DFT results

We ran PET-MAD-S 1.6+D3(BJ) (machine-learned potential) on GeSSe [P3m1, trigonal] and found that its unit cell volume (3 atoms) is 63.59 Å³.
When CaThSe$_{2}$ [I4$_{1}$/amd, tetragonal] is calculated with r²SCAN, the conventional cell volume (16 atoms) is 415.7 Å³ and the volume per atom is 25.98 Å³.
When Si$_{31}$P$_{2}$Se$_{31}$S$_{32}$ [P1, triclinic] is calculated with vdW-DF3-opt2, the cell volume V (96 atoms) is 2340 Å³ and the volume per atom is 24.37 Å³.
We ran r²SCAN on LuHfSbO$_{6}$ [P312, trigonal] and found that its cell volume V is 115.7 Å³, its number of atoms in the cell is 9 and its volume per atom is 12.85 Å³.